Computed values

InTlNa₂Se₄ in I4̄, No. 82 was studied in r2SCAN+rVV10, where its field gradient Vzz (Tl) equals 11.8 ×10²¹ V/m², its field gradient's asymmetry (Tl) equals 0.00, its field gradient Vzz (In) equals 6.69 ×10²¹ V/m², its field gradient's asymmetry (In) equals 0.00, its quadrupole coupling size (In) equals 125 MHz and its highest NQR line (In) equals 20.8 MHz.
Pd₄Ti₂ZrP₄ in Pm, No. 6 was studied in r2SCAN, where its field gradient Vzz (Zr) equals 4.09 ×10²¹ V/m², its field gradient's asymmetry (Zr) equals 0.78, its quadrupole coupling size (Zr) equals 17.4 MHz and its highest NQR line (Zr) equals 4.78 MHz.